Simulation summary

Q: What does r2SCAN give for rhombohedral Si3Te2O12 (space group R-3, no. 148)?
A: The shear modulus is 54 GPa and the tensile modulus is 130 GPa.

Task: estimate the r2SCAN result for tetragonal Ti6ZnAl (space group P4/mmm, no. 123).
Answer: shear modulus 63.9 GPa, tensile modulus 160 GPa, Poisson ratio 0.25, crystallographic density Dx 4.81 g/cm3, incompressibility K 108 GPa and elastic anisotropy (universal index) 0.54

Task: estimate the r2SCAN+rVV10 result for orthorhombic Li2Tl2GeTe4 (space group C222, no. 21).
Answer: shear modulus 5 GPa and tensile modulus 12 GPa

Task: estimate the r2SCAN result for tetragonal Y5AgS8 (space group I-4, no. 82).
Answer: shear modulus 25.7 GPa, tensile modulus 68.3 GPa, Poisson ratio 0.33, crystallographic density Dx 4.61 g/cm3, incompressibility K 65.6 GPa and elastic anisotropy (universal index) 4.6

Q: What does r2SCAN give for orthorhombic diindium triselenide (In2Se3) (space group Cmc21, no. 36)?
A: The shear modulus is 10 GPa and the tensile modulus is 26 GPa.

Task: estimate the r2SCAN result for tetragonal LaPd4As2 (space group P42/mnm, no. 136).
Answer: shear modulus 44 GPa and tensile modulus 119 GPa

Q: What does r2SCAN+rVV10 give for Ge4TeSe3 (space group R3m)?
A: The shear modulus is 23 GPa and the tensile modulus is 58 GPa.

Q: What does r2SCAN give for tetragonal LaMg6Cu2 (space group P4/mmm, no. 123)?
A: The shear modulus is 18.0 GPa, the tensile modulus is 48.1 GPa, the Poisson ratio is 0.34, the crystallographic density Dx is 3.49 g/cm3, the incompressibility K is 48.9 GPa and the elastic anisotropy (universal index) is 5.9.

Q: What does r2SCAN+rVV10 give for orthorhombic lithium tartrate (C4H4Li2O6) (space group C2221, no. 20)?
A: The shear modulus is 13.8 GPa, the tensile modulus is 36.5 GPa, the Poisson ratio is 0.32, the crystallographic density Dx is 1.81 g/cm3, the incompressibility K is 29.6 GPa and the elastic anisotropy (universal index) is 1.1.

Task: estimate the r2SCAN result for orthorhombic Li4GeSiO6 (space group Pmn21, no. 31).
Answer: shear modulus 49 GPa and tensile modulus 123 GPa

Task: estimate the r2SCAN result for MgRuPtSn (space group Pmmm).
Answer: shear modulus 74.7 GPa, tensile modulus 195 GPa, Poisson ratio 0.30, crystallographic density Dx 11.4 g/cm3 and incompressibility K 166 GPa

Task: estimate the r2SCAN result for monoclinic NiPt (space group Cm, no. 8).
Answer: shear modulus 83.8 GPa, Poisson ratio 0.33, crystallographic density Dx 15.9 g/cm3, incompressibility K 217 GPa and elastic anisotropy (universal index) 0.88